Computed values

orthorhombic AgF2 was studied in r2SCAN meta-GGA, where its conventional cell volume equals 167.3 Å³ and its number of formula units Z equals 4.
Within r2SCAN meta-GGA, Li3NaC2O6 in #164 is found to have a unit-cell volume of 127.9 Å³, a number of formula units Z of 1 and a volume per atom of 10.66 Å³.
Within GGA-PBEsol, chalcopyrite NaPN2 in #122 is found to have a cell volume V (16 atoms) of 172.9 Å³ and a volume per atom of 10.81 Å³.
ZnCsI3 in #36 was studied in r2SCAN+rVV10, where its cell volume V (Z = 4) equals 839.2 Å³ and its volume per atom equals 41.96 Å³.
Within GGA-PBEsol, CuAgMnSbS4 in I-4 is found to have a unit-cell volume (16 atoms) of 338.5 Å³.
Within GGA-PBEsol, AlWO4 in #65 is found to have a unit-cell volume (12 atoms) of 119.3 Å³ and a volume per atom of 9.941 Å³.
Ti2BiNaO6 in #123 was studied in SevenNet-0+D3(BJ) (machine-learned potential), where its unit cell volume (10 atoms) equals 116.4 Å³.
Within GGA-PBEsol, WRb2CsO3F3 in #146 is found to have a volume of the unit cell (hexagonal axes, 30 atoms) of 582.0 Å³.
alpha-PbO2 in #60 was studied in MACE-MPA-0 (machine-learned potential), where its cell volume (Z = 4) equals 172.8 Å³.
ordered Cd0.8Hg0.2Se in #119 was studied in r2SCAN meta-GGA, where its unit cell volume equals 581.3 Å³ and its number of atoms in the cell equals 20.
Within HSE06 hybrid DFT, BaIr2Cu in R3m is found to have a volume of the conventional unit cell (hexagonal axes, 12 atoms) of 270.5 Å³.
AgSbBrCl6 in #5 was studied in r2SCAN+rVV10, where its volume of the unit cell equals 536.9 Å³ and its number of formula units Z equals 2.